Computed values

r2SCAN predicts that CsBrCl [C2/m] has a volume of 41.9 Å³ per atom.